{"formula": "SrGa4 intermetallic", "sg": "#139", "xc": "r2SCAN+rVV10", "magnetic moment [μB/formula unit]": 0.00}
{"formula": "barium hafnium manganese oxide (Ba3HfMn2O9)", "sg": "#164", "xc": "r2SCAN meta-GGA", "magnetic moment [μB/formula unit]": 0.00}
{"formula": "copper ruthenium oxide (CuRuO5)", "sg": "#10", "xc": "r2SCAN+rVV10", "magnetic moment [μB/formula unit]": 0.00}
{"formula": "Cr3As2O8", "sg": "P-1", "xc": "HSE06 hybrid DFT", "remark": "not the ground state", "magnetic moment [μB/formula unit]": 12.00}
{"formula": "barium arsenide (Ba2As)", "sg": "#160", "xc": "r2SCAN+rVV10", "remark": "the magnetic order is undecided", "magnetic moment [μB/formula unit]": 0.85}
{"formula": "PtNi5 intermetallic", "sg": "#189", "xc": "MS-B86bl", "magnetic moment [μB/formula unit]": 3.93}
{"formula": "HfTi2Ni9 intermetallic", "sg": "#166", "xc": "DFT (PBE)", "magnetic moment [μB/formula unit]": 0.00}
{"formula": "lanthanum vanadium telluride (LaVTe4)", "sg": "#10", "xc": "HSE06 hybrid DFT", "remark": "another spin order may be lower", "magnetic moment [μB/formula unit]": 1.81}